DFT results

Calculations on SrNiGa (C2/m) with DFT (r2SCAN) yield a reflectance (450 nm) of 51 %, a reflectance (550 nm) of 56 %, a reflectance (633 nm) of 56 % and a reflectance (650 nm) of 55 %.
Calculations on BaPdAuIn$_2$ (P4/nmm) with DFT (r2SCAN) yield a reflectance (450 nm) of 49 %, a reflectance (550 nm) of 66 %, a reflectance (633 nm) of 70 % and a reflectance (650 nm) of 71 %.
Calculations on BaAg$_2$In$_4$ (Cmmm) with DFT (r2SCAN) yield a reflectance (450 nm) of 71 %, a reflectance (550 nm) of 73 %, a reflectance (633 nm) of 73 % and a reflectance (650 nm) of 73 %.
With DFT (r2SCAN), we obtain for W2AlB (P63/mmc) a reflectance (450 nm) of 41 %, a reflectance (550 nm) of 43 %, a reflectance (633 nm) of 46 % and a reflectance (650 nm) of 46 %.
With DFT (r2SCAN), we obtain for ordered Ta$_{2.5}$Nb$_{2.5}$Rh (C2/m) a reflectance (450 nm) of 57 %, a reflectance (550 nm) of 63 %, a reflectance (633 nm) of 67 % and a reflectance (650 nm) of 68 %.
With DFT (r2SCAN), we obtain for Mg$_3$Ga$_4$Al$_4$ (Immm) a reflectance (450 nm) of 76 %, a reflectance (550 nm) of 72 %, a reflectance (633 nm) of 67 % and a reflectance (650 nm) of 67 %.
With DFT (r2SCAN), we obtain for Li2CaSi (Pmmn) a reflectance (450 nm) of 46 %, a reflectance (550 nm) of 49 %, a reflectance (633 nm) of 47 % and a reflectance (650 nm) of 48 %.
Calculations on CaY$_2$Cu$_4$Ga$_2$ (C2/m) with DFT (r2SCAN) yield a reflectance (450 nm) of 50 %, a reflectance (550 nm) of 64 %, a reflectance (633 nm) of 66 % and a reflectance (650 nm) of 66 %.
With DFT (r2SCAN), we obtain for CaY$_2$Al$_6$ (P6/mmm) a reflectance (450 nm) of 56 %, a reflectance (550 nm) of 54 %, a reflectance (633 nm) of 53 % and a reflectance (650 nm) of 53 %.
With DFT (r2SCAN), we obtain for ScHf2AuN (No. 123) a reflectance (450 nm) of 54 %, a reflectance (550 nm) of 51 %, a reflectance (633 nm) of 46 % and a reflectance (650 nm) of 45 %.
With DFT (r2SCAN), we obtain for LiRuPdSi (F-43m) a reflectance (450 nm) of 45 %, a reflectance (550 nm) of 50 %, a reflectance (633 nm) of 53 % and a reflectance (650 nm) of 55 %.
With DFT (r2SCAN), we obtain for Mg$_{14}$AlSn (Amm2) a reflectance (450 nm) of 89 %, a reflectance (550 nm) of 88 %, a reflectance (633 nm) of 88 % and a reflectance (650 nm) of 88 %.